First-principles data

[r2SCAN+U] GdV2O4 [C2]: elastic modulus c44 = 56.4 GPa, elastic modulus c55 = 84.5 GPa, elastic modulus c66 = 75.5 GPa, elastic modulus c15 = -0.9 GPa, elastic modulus c25 = -1.8 GPa, elastic modulus c35 = 1.3 GPa